Computed values

r2SCAN+rVV10 predicts that MoBeZn2N4 [Pc] has a density of 5.59 g/cm³, an energy above competing phases of 16 meV/atom and a cohesive energy of 4.63 eV/atom.

r²SCAN gives MgAgF3 [R-3c] an energy of formation of -2.77 eV per atom.

r2SCAN+U predicts that CoCsO2 [Cc] has a net moment of 0.00 μB per atom.

r2SCAN+rVV10 gives SiB3N3H4 [Pmn2_1] a volume of 11.2 Å³ per atom.